DFT results

compound	space group	functional	result
B4Hf3Nb	Amm2	r2SCAN meta-GGA	volume of the unit cell (16 atoms) 200.0 Å³
NiCu	Cmmm	SevenNet-0 (machine-learned potential)	volume of the conventional unit cell (4 atoms) 45.23 Å³
CoPd2Ti	P4/mmm	MS2	conventional cell volume (4 atoms) 54.68 Å³
CaGeN2	I-42d	r²SCAN+rVV10	volume of the conventional unit cell (16 atoms) 207.8 Å³
Ba2CeNbO6	I4/m	r²SCAN+U	conventional cell volume (Z = 2) 319.4 Å³; volume per atom 15.97 Å³
HfO4Sn	P21212	HSE06 hybrid DFT	conventional cell volume 144.5 Å³; number of atoms in the cell 12; volume per atom 12.04 Å³
MgNi4Sc	F-43m	MACE-MPA-0 (machine-learned potential)	unit-cell volume 321.1 Å³; number of formula units Z 4
BiCdSe2I	C2/m	vdW-DF3-opt2	volume of the conventional unit cell 582.8 Å³; number of atoms in the cell 20
Sn3Cl8	P21/c	r²SCAN+rVV10	conventional cell volume (Z = 2) 593.0 Å³; volume per atom 26.95 Å³
SSeSn	P-3m1	PET-MAD-S 1.6+D3(BJ) (machine-learned potential)	unit cell volume (6 atoms) 146.6 Å³; volume per atom 24.43 Å³
InN4Sc2Y	I4/mmm	PET-OMAD-S (machine-learned potential)	volume of the unit cell (16 atoms) 197.7 Å³
AlCd2Cu5	I4/mmm	vdW-DF3-opt2	volume of the unit cell (Z = 2) 223.2 Å³; volume per atom 13.95 Å³
CsPd2Cu4P2	P4/mmm	r2SCAN meta-GGA	volume of the conventional unit cell (Z = 1) 169.7 Å³
C4H5BrIN3	P-1	rVV10	unit cell volume (28 atoms) 384.5 Å³
AuCu3-type In3Sc	Pm-3m	DFT (PBEsol)	volume of the unit cell (Z = 1) 88.34 Å³
Al2Ni	P-3m1	PET-MAD-S 1.6 (machine-learned potential)	unit cell volume (Z = 1) 40.45 Å³